Calculated properties

Q: What does LDA give for rhombohedral Sb3Se2 [R-3m, #166]?
A: The volume of the conventional unit cell (hexagonal axes, Z = 3) is 398.8 Å³.

Task: estimate the r2SCAN result for trigonal MgCdSTe [P3m1, #156].
Answer: cell volume 116.4 Å³ and number of atoms in the cell 4

Task: estimate the PBE+D3(BJ) result for rhombohedral NbSbF [R3m, #160].
Answer: conventional cell volume (hexagonal axes) 169.6 Å³ and number of formula units Z 3

Task: estimate the r2SCAN result for tetragonal Ba3LaAu4 [P4/mmm, #123].
Answer: cell volume V (8 atoms) 243.4 Å³ and volume per atom 30.43 Å³

Q: What does PBEsol give for orthorhombic La2PdPtIn2Ga4 [C222, #21]?
A: The unit cell volume is 407.8 Å³ and the number of formula units Z is 2.

Task: estimate the PBEsol result for monoclinic LaLu5N6 [C2/m, #12].
Answer: unit-cell volume (Z = 2) 332.8 Å³ and volume per atom 13.87 Å³

Task: estimate the r2SCAN result for tetragonal TaRu4Ga3 [I4/mmm, #139].
Answer: volume of the unit cell 223.8 Å³, number of atoms in the cell 16 and volume per atom 13.99 Å³

Task: estimate the PBEsol result for tetragonal VMo5Sn2 [P-4m2, #115].
Answer: unit cell volume (Z = 1) 127.8 Å³ and volume per atom 15.98 Å³